Simulation summary

With DFT-r2SCAN, we obtain for ZrCu3Ga in P21/m an interband ε2 (3 eV) of 15 and an interband ε2 (5 eV) of 9.8. With DFT-HSE06, we obtain for B2 rhodium aluminide in Pm3̄m (+2% biaxial strain parallel to (111), zero out-of-plane strain) a density of states within about 0.2 eV of the Fermi level of 0.185 states/eV per atom, a mean Fermi velocity of 7.610 10⁵ m/s, an energy relative to the unstrained cell of 15.84 meV/atom and a mean in-plane stress, positive in tension of 9.254 GPa. With DFT-PBEsol, we obtain for Pb₂CGe in R3m (ε_[0001] = +1.5%, uniaxial) a density of states within about 0.2 eV of the Fermi level of 0.272 states/eV per atom, a mean Fermi velocity of 5.812 10⁵ m/s, an energy relative to the unstrained cell of 1.543 meV/atom and a uniaxial stress, positive in tension of 1.148 GPa. With DFT-r2SCAN, we obtain for Ga₅Y₃ in Pnma a volume of 21.1 Å³ per atom. Calculations on Ag2In2SiSe6 in Cc with r2SCAN+rVV10 shifted to the HSE06 gap yield a refractive index at long wavelengths of 2.65, an electronic permittivity of 7.05, a refractive index at 589 nm of 2.92, a birefringence at long wavelengths of 0.052, a birefringence at 589 nm of 0.077 and an onset of direct absorption at 1 per μm of 1.73 eV. Calculations on SnZnPt in F4̄3m with DFT-r2SCAN yield a states at the Fermi level per eV per atom of its element (Pt 5d) of 0.23, a states at the Fermi level per eV per atom of its element (Zn 3d) of 0.011, a states at the Fermi level per eV per atom of its element (Sn 5s) of 0.072 and a states at the Fermi level per eV per atom of its element (Sn 5p) of 0.53. Calculations on CuCoAlSe4 in P4122 with DFT-r2SCAN yield an electrons per atom (filled shells, Cu 3d) of 9.6, a band centre from the Fermi level (filled shells, Cu 3d) of -2.30 eV, an electrons per atom (filled shells, Co 3d) of 7.7, a band centre from the Fermi level (filled shells, Co 3d) of -1.49 eV, an electrons per atom (filled shells, Al 3p) of 1.8 and an electrons per atom (filled shells, Se 4p) of 4.5. With DFT-PBEsol, we obtain for the (001) surface of Ag4Cu in C2/c (9.2 Å film) a surface energy of 1.06 J/m². Calculations on Ga₂SrB₂O₇ in Cmcm with DFT-r2SCAN yield a magnetic moment of 0.00 μB per atom. With r2SCAN+rVV10, we obtain for K4Hf2(O2)F10 in C2/m a magnetic moment of 0.00 μB per atom. With DFT-r2SCAN, we obtain for WNb₂Ta₅ in Pbam a states at Fermi level with spin-orbit coupling of 0.98 per eV per atom and a cohesive energy with spin-orbit coupling of 7.21 eV/atom. With r2SCAN+rVV10 with HSE06 band edges, we obtain for the monoclinic yttrium oxyorthogermanate (201̄)/trigonal hafnium diselenide (0001) heterojunction a valence offset (film less substrate) of -2.67 eV and a conduction offset (film less substrate) of 2.19 eV. With vdW-DF-C09, we obtain for In3GaS4 in P2/m a computed widest gap near the Fermi level of 1.543 eV and a computed gap between filled and empty levels of 1.543 eV. With DFT-HSE06, we obtain for Ra2Cu2NpSe5 in C2/m a computed band gap of 1.15 eV. Calculations on Ni₃Zn₂O₈ in P6₃mc with r2SCAN+U yield a bulk over shear modulus of 2.60, a longitudinal sound speed of 6.85 km/s, a transverse sound speed of 3.45 km/s, a mean sound speed of 3.87 km/s, a Debye temperature of 541 K and a minimum lattice thermal conductivity of 1.7 W/(m K). With DFT-PBEsol, we obtain for ScIr2Ga in Fm-3m (remark: without LO-TO splitting) a highest zone-center phonon of 289 cm⁻¹.